At the r2SCAN level, Nb9Sc (P4/m, No. 83) shows a unit cell volume of 185.8 Å³ and a number of formula units Z of 1. According to PBEsol, Pb2SeSnTe2 (C2, No. 5) (remark: doubtful: it relaxed to a cell whose proportions differ from the given one's by over 8%) has a unit cell volume of 371.1 Å³ and a number of atoms in the cell of 12. At the LDA level, HfAuAl (F-43m) shows a unit cell volume of 235.3 Å³, a number of formula units Z of 4 and a volume per atom of 19.61 Å³. According to r2SCAN+rVV10, AgBiCs2 (Cmcm, No. 63) has a unit cell volume (16 atoms) of 680.6 Å³. At the vdW-DF2 level, alpha-IrV (Cmmm, No. 65) shows a unit cell volume of 118.4 Å³ and a number of atoms in the cell of 8. At the r2SCAN+rVV10 level, Bi2La6Mn (P-62m, No. 189) shows a unit cell volume of 304.1 Å³, a number of formula units Z of 1 and a volume per atom of 33.79 Å³. At the PBEsol level, LaNiO6I (P312) shows a unit cell volume of 119.5 Å³, a number of formula units Z of 1 and a volume per atom of 13.28 Å³. According to LDA, CuSb4 (Ccce) has a unit cell volume (Z = 4) of 483.7 Å³ and a volume per atom of 24.18 Å³. At the SevenNet-0 (machine-learned potential) level, Hf3Ir5 (Pbam, No. 55) shows a unit cell volume of 265.1 Å³ and a number of formula units Z of 2. At the PBEsol level, Ga4NAs3 (Cm) shows a unit cell volume (Z = 2) of 310.6 Å³. At the HSEsol level, CdNaRbTe2 (I-4m2, No. 119) shows a unit cell volume of 339.1 Å³ and a number of formula units Z of 2. According to r2SCAN, GeMnRu (C2/m, No. 12) has a unit cell volume of 166.8 Å³, a number of atoms in the cell of 12 and a volume per atom of 13.90 Å³.